* TlCuMnS3 in P21/m: r2SCAN meta-GGA D(EF) 0.32 per eV per atom
* ordered CdTe0.2S0.8 in I-4m2, Li substituting for Cd, crystallographic site 4e, x/a = 0, y/b = 0, z/c = 0.41: r2SCAN+rVV10 with HSE06 band edges acceptor ionization energy (0/-) 0.09 eV, (0/-) level's depth below the conduction band minimum 1.29 eV
* Sc2GeTe in P63/mmc, neutral Te vacancy defect, Te-rich conditions: r2SCAN meta-GGA unrelaxed defect formation energy 4.07 eV, change in total magnetic moment 0.0 μB
* Fr3PaF8 in I4/mmm: r2SCAN meta-GGA mean Bader basin volume V_Bader of Fr 40.5 Å³, mean Bader basin volume V_Bader of Pa 14.9 Å³, mean Bader basin volume V_Bader of F 16.0 Å³
* CdCrF6 in R-3: r2SCAN+U C11 40.9 GPa, C12 1.9 GPa, C13 21.6 GPa, C33 61.8 GPa, C44 32.4 GPa, C14 -14.9 GPa
* MnPd14Au in P4/mmm, neutral Au-on-Pd antisite (site 3 of 5), 32-atom cell: HISS DOS near EF (about ±0.4 eV) 0.377 states/eV per atom, spin polarisation in the vicinity of the Fermi level -56.65 %, net magnetic moment of the simulation cell (spin only) 18.35 μB, maximum atom-resolved spin moment 4.524 μB
* ordered Mg0.2Cd0.8S in I-4, Li substituting for Cd: r2SCAN+rVV10 with HSE06 band edges N_unpaired (q = +1) 0.00, N_unpaired (q = 0) 1, N_unpaired (q = -1) 0.00
* AlBN2 in Cm, +1% biaxial strain parallel to (100): PBEsol on HSE06 bands + SOC electron mobility averaged over all directions at room temperature 180.5 cm2/V·s, directionally averaged electron mobility in the plane of the applied strain at room temperature 193.4 cm2/V·s, out-of-plane electron mobility at room temperature under in-plane strain 154.6 cm2/V·s
* LiNiPdO4 in Imma: r2SCAN+U ΔEf -1.17 eV per atom
* BaRuO5 in R-3c: r2SCAN meta-GGA bulk modulus B 36 GPa
* C8H20Br2CoO6 in P-1: r2SCAN+rVV10 shifted to the HSE06 gap direct absorption edge (α = 1 μm⁻¹) 5.75 eV, calculated absorption onset relative to the band gap 1.13 eV, direct absorption edge (α = 10 μm⁻¹) 7.48 eV, α_direct at λ = 589 nm 0.00 per μm, ideal solar cell efficiency for a 0.5 μm thick absorber with direct absorption only 0.0 %
* Pd3Sn in Pmmn: TPSS DOS near EF (about ±0.4 eV) 0.411 states/eV per atom